Computed values

half-Heusler ScPtSb (F-43m) by r²SCAN -> cell volume (Z = 4) 256.3 Å³, volume per atom 21.36 Å³